First-principles data

* film of barium peroxide (001) on zinc thiogallate (100): r2SCAN+rVV10 interfacial work of separation 0.25 J m-2, shortest nearest-neighbor distance across the interface 2.94 Å, interface dipole -0.31 eV
* AsS$_{2}$ (P2$_{1}$), substitutional Se impurity at the S site, Wyckoff position 2a at (0.4, 0.82, 0.25), chemical potentials most favourable to the defect: r2SCAN+rVV10 with HSE06 band edges defect formation energy at the valence band maximum (q = +2) 0.37 eV, defect formation energy at the valence band maximum (q = 0) 0.04 eV, defect formation energy at the valence band maximum (q = -1) 2.01 eV, defect formation energy at the valence band maximum (q = -2) 3.68 eV
* HgMg$_{2}$Te$_{3}$ (Cc), substitutional Li impurity at the Hg site: DD-RSH-CAM (remark: further charges may be stable) (1+/1-) level relative to the valence band maximum 0.23 eV, (1+/1-) level's depth below the conduction band minimum 2.33 eV
* BiCs$_{3}$Cl$_{6}$ (C2/c): r2SCAN+rVV10 ΔE$_{hull}$ 0.0 meV per atom, cohesive energy per atom 3.25 eV per atom, ρ$_{calc}$ 3.88 g/cm^3, formation energy per atom including spin-orbit coupling -1.933 eV per atom; vs measured: density 3.64 g/cm³ (298 K)